Task: estimate the r2SCAN meta-GGA result for Hf6ZrAl [Amm2].
Answer: E_hull 74 meV atom⁻¹, atomization energy per atom 6.00 eV per atom, D(E_F) 0.90 per eV per atom, band-structure Sommerfeld coefficient γ_band 17.04 mJ/(mol K²), calculated density 11.47 g/cc and heat of formation with spin-orbit effects included -0.074 eV per atom

Q: What does r2SCAN meta-GGA give for hexagonal B2Mn3Y [P6/mmm, #191]?
A: The E_hull is 59 meV atom⁻¹, the atomization energy per atom is 4.68 eV per atom, the D(E_F) is 0.58 per eV per atom, the band-structure Sommerfeld coefficient γ_band is 8.16 mJ/(mol K²) and the calculated density is 6.20 g/cc.